Calculated properties

Task: estimate the PBE result for A15 Nb3Ge.
Answer: unit cell volume 137.4 Å³, number of formula units Z 2 and volume per atom 17.18 Å³

Q: What does rigid-ion Morse (force field) give for NiAs-type BaO?
A: The conventional cell volume (Z = 2) is 83.57 Å³.

Q: What does r2SCAN give for LaSnO2Br in Fmm2?
A: The unit-cell volume is 1195 Å³, the number of formula units Z is 12 and the volume per atom is 19.92 Å³.

Task: estimate the HSE06 result for Al3SbS4Se2 in Cm.
Answer: unit cell volume 531.2 Å³ and number of atoms in the cell 20

Q: What does PET-OMat-S (machine-learned potential) give for Ga4PAs3 in I-42m?
A: The unit-cell volume is 368.7 Å³ and the number of formula units Z is 2.

Task: estimate the r2SCAN result for GdRh in Pm-3m.
Answer: cell volume (Z = 1) 40.96 Å³

Q: What does PET-OMat-S (machine-learned potential) give for HgZn4Te5 in R3m?
A: The conventional cell volume (hexagonal axes) is 929.0 Å³ and the number of atoms in the cell is 30.

Q: What does PET-MAD-S 1.6 (machine-learned potential) give for GeS2 in Fdd2 (remark: doubtful: it relaxed to a cell whose proportions differ from the given one's by over 8%)?
A: The unit cell volume (72 atoms) is 1932 Å³.

Task: estimate the PBE result for double perovskite Cs2NaSbCl6 in Fm-3m.
Answer: unit cell volume 1317 Å³ and number of atoms in the cell 40

Q: What does PBEsol+D3 give for CdI2-type SnSe2?
A: The unit-cell volume (3 atoms) is 73.62 Å³ and the volume per atom is 24.54 Å³.

Q: What does OFR2 give for RhAgK2F6 in Fm-3m?
A: The volume of the unit cell (40 atoms) is 621.8 Å³ and the volume per atom is 15.54 Å³.

Q: What does r2SCAN+D3(BJ)-ATM give for LaBa3O4 in C2/m?
A: The cell volume (Z = 2) is 316.1 Å³ and the volume per atom is 19.76 Å³.